Calculated properties

Task: estimate the DFT-HSE06 result for AgSn4(PO4)6 (P-1).
Answer: calculated minimum vertical gap between the valence and conduction bands 1.27 eV and calculated band gap with SOC 1.20 eV

Task: estimate the r²SCAN + spin-orbit coupling result for YMn3B2 (P6/mmm).
Answer: spin part of the magnetisation 1.07 T

Task: estimate the r²SCAN+U+rVV10 result for Tl2MnGeBr6 (R-3).
Answer: ΔE_hull 48 meV/atom, density 5.59 g/cm³ and formation energy per atom including spin-orbit coupling -0.867 eV atom⁻¹

Task: estimate the DFT (LDA) result for a Zn-on-Mg substitution (ZnMg) in Mg2Sc6CO (Fm-3m) (1 of 6 replaced).
Answer: density of states within about 0.4 eV of the Fermi energy 0.956 states/eV per atom

Q: What does PBEsol + spin-orbit coupling give for Ni2AuGe4 (R-3m)?
A: The λep is 0.39, the proportion of the total e-ph coupling strength λ carried by the three lowest-lying branches is 30 %, the Tc is 0.16 K, the anisotropic superconducting transition temperature is 0.39 K, the McMillan Tc is 0.20 K and the Allen-Dynes superconducting critical temperature is 0.20 K.

Task: estimate the ωB97X result for CsZnAs (C2/m).
Answer: calculated direct band gap 5.559 eV

Task: estimate the DFT-r2SCAN result for the GdCoSi3(100) surface (I4mm) (top layer GdCoSi3, then GdCoSi3).
Answer: directionally averaged tensile surface stress 2.2 N/m

Q: What does r²SCAN+rVV10 give for CrSbSe4 (C2/m) (T/K = 600)?
A: The 100 × F_cubic/F_harmonic at classical thermal displacements is 26, the four-phonon scattering as a percentage of all scattering of heat-carrying phonons is 9 and the tunnelling contribution as a percentage of thermal conductivity is 1.